Ga<sub>3</sub>SiCN<sub>3</sub> (Pmn2<sub>1</sub>), (120) face, against: CdTe by band alignment in G0W0 (on r²SCAN's bands) => surface G0W0 ionization potential 6.68 eV, surface G0W0 electron affinity 2.92 eV, G₀W₀ CBO vs. CdTe at the lowest-energy facet 1.57 eV, one-shot GW hole barrier ΔE<sub>v</sub> from CdTe for the most stable surface 0.39 eV, minimum carrier injection barrier from CdTe in G0W0 0.39 eV
cubic BaTiO<sub>3</sub> (Pm-3m), (211) face by band alignment in G0W0 (on r²SCAN's bands) (remark: the crystal distorts in a learned potential) => surface G0W0 ionization potential 6.83 eV, E<sub>vac</sub> − E<sub>CBM</sub> (G0W0, most stable face) 3.50 eV [experiment: BaTiO3 (P4mm): surface electron affinity 3.82 eV]